| crystal | space group | functional | net magnetic moment [μB per formula unit] |
|---|---|---|---|
| rubidium thorium chloride (Rb2ThCl6) | Fm-3m | r2SCAN+rVV10 | 0.00 |
| BHS | P63mc | HSE06+D3 | 0.00 |
| H2O | Cmc21 | HSE06+D3 | 0.00 |
| barium manganese iron antimonide (Ba2Mn3FeSb4) | Cmme | DFT (r2SCAN) | 0.00 |